Mg2ScUN4 (P2/m, monoclinic) by DFT-r2SCAN -> volume 12.0 Å³/atom
YBiHf2O8 (Fmm2, orthorhombic) by DFT-r2SCAN -> volume 12.0 Å³/atom
I4/m XeIF7(001) on I4/mmm Ca2ZnN2(001) by r2SCAN+rVV10 with HSE06 band edges -> valence offset (film less substrate) -1.53 eV, conduction offset (film less substrate) 1.57 eV
Sc4CPSe2 (P2/m) by DFT-r2SCAN -> bulk modulus 106 GPa
Dy3GaS6 (Cmc2_1, orthorhombic) by DFT-r2SCAN -> volume 22.8 Å³/atom
ordered Hg0.5Zn0.5Se (Pmn2_1, orthorhombic) by r2SCAN + spin-orbit coupling (remark: The undoped crystal's own electrons and holes change the coefficient by 10 μV/K or more up to 10¹⁹ per cm³ at 600 K and up to 10¹⁹ at 900 K, and the second set's often at heavier doping and lower temperature too. Those values, of which some even have their sign reversed, hang on the gap, and on giving electrons and holes the same relaxation time. r2SCAN usually makes a gap too narrow) -> undoped Seebeck coefficient (a, 600 K) -124 μV/K, undoped Seebeck coefficient (a, 900 K) -80 μV/K, undoped Seebeck coefficient (b, 900 K) -212 μV/K
CaV3O6 (C2/m, monoclinic) by DFT-r2SCAN -> formation energy -2.80 eV/atom
Ac2AgNiO6 (P21/c) by r2SCAN+U -> volume 13.1 Å³/atom
V6CoGe (Pm-3, cubic) by DFT-r2SCAN -> mean Bader basin volume (V) 11.4 Å³, mean Bader basin volume (Co) 16.0 Å³, mean Bader basin volume (Ge) 18.0 Å³
(110)-oriented PbLa2Te4 surface (I-42d, tetragonal) by r2SCAN+rVV10 -> surface energy 0.59 J/m2
Ca2IrSn2 (C2/m, monoclinic) by DFT-r2SCAN -> elastic constant (C11) 94.5 GPa, elastic constant (C12) 38.2 GPa, elastic constant (C13) 40.3 GPa, elastic constant (C22) 104 GPa, elastic constant (C23) 49.7 GPa, elastic constant (C33) 99.0 GPa
RbPuTiBr6 (Cc, monoclinic) by r2SCAN+U+rVV10 -> hole mass (along a) 12 m_e, hole mass (along b) 23 m_e
Cr8GaGe3C4 (P-6m2) by DFT-r2SCAN -> largest atomic moment 2.04 μB, magnetisation 0.09 T, size of the spin polarisation at Fermi level 14 %, lead of parallel spins over the best other order -65 meV per magnetic atom
CrTa2O5N (C2/m) by r2SCAN+U -> hole mass (along b) 7.1 m_e, hole mass (at 21° from a) 7.9 m_e, hole mass (at 15° from [101]) 9.2 m_e
Li8N2Se (I4_1md, tetragonal), Li_i defect, under the most favorable growth conditions for the defect by r2SCAN with HSE06 band edges -> formation energy with Fermi level at valence band top (charge +1) -0.98 eV, formation energy with Fermi level at valence band top (charge 0) 2.00 eV
RbHB2P2O9 (P2_1/c, monoclinic) by DFT-r2SCAN -> rms displacement along one axis at 298 K (Rb) 0.161 Å, rms displacement along one axis at 298 K (H) 0.155 Å, rms displacement along one axis at 298 K (B) 0.088 Å, rms displacement along one axis at 298 K (P) 0.084 Å, rms displacement along one axis at 298 K (O) 0.107 Å
MgHfN2 (I4_1/amd, tetragonal) by G0W0@r2SCAN (with r2SCAN's spin-orbit coupling added) -> computed least direct gap by G0W0 with spin-orbit coupling 1.88 eV, computed excess of the least direct gap over the band gap by G0W0 with spin-orbit coupling 0.00 eV
CaSn3O4 (P-62c, hexagonal) by DD-r2SCANH+SOC -> computed band gap 2.58 eV
SnTe (Pnma, orthorhombic), temperature: 300, bands: hse06, carriers: holes, doping: 19 by perturbation theory (r2SCAN) -> electronic permittivity, as AMSET was given it 20.2
Sr2Si3 (Cmcm, orthorhombic), biaxial ε_∥ = -2.4%, (001) plane by PET-OMat-S (machine-learned potential) -> volume 24.4 Å³/atom
Rh2ZrSi (Cmcm, orthorhombic) by DFT-r2SCAN -> computed band gap 0.00 eV
Na3NiGa2O6 (C2/m) by r2SCAN+U -> electrons per atom (filled shells, Ni 3d) 8.1, band centre from the valence band top (filled shells, Ni 3d) -3.30 eV, electrons per atom (filled shells, Ga 4s) 0.5, band centre from the valence band top (filled shells, Ga 4s) -5.78 eV, electrons per atom (filled shells, Ga 4p) 0.7, band centre from the valence band top (filled shells, Ga 4p) -3.90 eV
RbKAg2Te2 (P-3m1, trigonal) by vdW-DF3-opt2 -> formation energy -0.64 eV/atom
ordered In0.75Ga0.25Se (R3m, rhombohedral) by MS-B86bl -> hole mass (harmonic mean over directions) 0.225 m_e